Al$_{0.6}$Sc$_{0.4}$O$_{0.91}$N$_{0.39}$ on a tungsten diselenide monolayer substrate
functional: r²SCAN with hybrid band edges
remark: a learned potential made the glass; this method failed its lab check
conduction-edge offset (Al$_{0.6}$Sc$_{0.4}$O$_{0.91}$N$_{0.39}$ relative to WSe$_{2}$): 1.585 eV
valence-edge offset (barrier for holes): 1.494 eV